Computed values

PBE run on LaPt (Cmcm) finished: unit cell volume (Z = 4) = 204.5 Å³